Simulation summary

Ba₃SrGa₄Si₄ (P6̄m2) was studied in PET-OMAD-S (machine-learned potential), where its volume of the unit cell equals 302.3 Å³ and its number of atoms in the cell equals 12.
Within PBEsol, Cu₂FeAl (Fm3̄m) (remark: not the ground state) is found to have a unit cell volume of 194.3 Å³, a number of formula units Z of 4 and a volume per atom of 12.15 Å³.
Within r2SCAN, YCr(BO₃)₂ (R3̄) is found to have a volume of the unit cell (hexagonal axes, 30 atoms) of 305.4 Å³.
Within LDA, In₅BN₆ (P31m) is found to have a volume of the conventional unit cell of 156.5 Å³, a number of formula units Z of 1 and a volume per atom of 13.04 Å³.
Within PBEsol+U, LaScVAsO8 (I-4m2) is found to have a conventional cell volume of 322.8 Å³ and a number of atoms in the cell of 24.
Within PBEsol, Al2Nb2C3 (C2/m) is found to have a unit-cell volume of 161.4 Å³ and a number of atoms in the cell of 14.
Zr₃S₂Se₄ (R3) was studied in rev-vdW-DF2, where its volume of the conventional unit cell (hexagonal axes, Z = 3) equals 655.7 Å³.
Within LDA, CuPt-type InAlP₂ is found to have a unit cell volume (hexagonal axes, 12 atoms) of 268.1 Å³.
PtPdLiGa (P4mm) was studied in LDA, where its volume of the conventional unit cell equals 52.31 Å³, its number of atoms in the cell equals 4 and its volume per atom equals 13.08 Å³.
Within optB86b-vdW, Li₃NbO₄ (lithium orthoniobate) (I4̄2m) is found to have a unit cell volume of 183.0 Å³ and a number of atoms in the cell of 16.
Within r2SCAN, Sr₅S₄Te (I4/m) is found to have a unit cell volume of 592.4 Å³, a number of formula units Z of 2 and a volume per atom of 29.62 Å³.
In₃Al₂P₄Sb (R3m) was studied in PET-OMAD-S (machine-learned potential), where its unit cell volume (hexagonal axes) equals 751.2 Å³ and its number of atoms in the cell equals 30.
Ga₂Te₂S₃ (C2/m) was studied in MACE-MPA-0+D3(BJ) (machine-learned potential), where its cell volume equals 370.0 Å³, its number of formula units Z equals 2 and its volume per atom equals 26.43 Å³.
Within r2SCAN, RaGeN₂ (Cmce) is found to have a volume of the unit cell of 559.4 Å³ and a number of formula units Z of 8.
Within PBEsol, IrCd₄ (Ccce) is found to have a unit-cell volume (20 atoms) of 464.3 Å³ and a volume per atom of 23.22 Å³.
Within r2SCAN, Zr₅FePb₃ (P6₃/mcm) is found to have a cell volume (Z = 2) of 395.3 Å³.
Within r2SCAN, BaRu4P12 (Im-3) is found to have a cell volume (34 atoms) of 536.5 Å³.
Within r2SCAN, BaTaNbO₆ (Cm) is found to have a cell volume V (18 atoms) of 282.2 Å³.
ScTaN₂ (P6₃/mmc) was studied in r2SCAN, where its conventional cell volume equals 85.76 Å³ and its number of atoms in the cell equals 8.
Within r2SCAN+D3, pyrite-type silicon diarsenide (Pa3̄) is found to have a unit cell volume (12 atoms) of 217.6 Å³.
Within r2SCAN, Rb₄AgI₅ (Immm) is found to have a unit cell volume (20 atoms) of 904.1 Å³ and a volume per atom of 45.21 Å³.
CH4 (I-43m) was studied in PET-OMat-S+D3(BJ) (machine-learned potential), where its unit-cell volume (10 atoms) equals 93.71 Å³.
W2Ti2SeTe7 (P3m1) was studied in rev-vdW-DF2, where its conventional cell volume equals 306.5 Å³ and its number of atoms in the cell equals 12.
Within GFN1-xTB (tight binding), bcc platinum is found to have a volume of the unit cell of 34.41 Å³ and a number of atoms in the cell of 2.
Within r2SCAN, C14 ZrOs₂ is found to have a unit cell volume (12 atoms) of 200.9 Å³.
Within PBEsol, WTi5ZrN7 (R3m) is found to have a cell volume V (hexagonal axes) of 408.4 Å³ and a number of formula units Z of 3.
Within PBEsol, RbClF (I4/mmm) is found to have a unit cell volume (12 atoms) of 291.4 Å³ and a volume per atom of 24.29 Å³.
Within r2SCAN, LiAgSbNbO₆ (R3) is found to have a conventional cell volume (hexagonal axes, 30 atoms) of 340.9 Å³.
ferroselite (iron diselenide) was studied in r2SCAN, where its volume of the conventional unit cell (6 atoms) equals 98.99 Å³ and its volume per atom equals 16.50 Å³.
Within r2SCAN, Nb₂V₃Si (R3̄m) is found to have a cell volume V (hexagonal axes) of 264.1 Å³ and a number of atoms in the cell of 18.
Si5CGe4 (I-4m2) was studied in PET-OMAD-S (machine-learned potential), where its cell volume V (20 atoms) equals 371.0 Å³.
Sr₅Nb₄O₁₅ (P3̄m1) was studied in HSE06, where its conventional cell volume (24 atoms) equals 318.4 Å³.